First-principles data

## Fe5Ir [Cmmm, no. 65], (100) slab, 8.1-Å-thick slab
HISS results
magnetic moment per atom: 2.66 μB per atom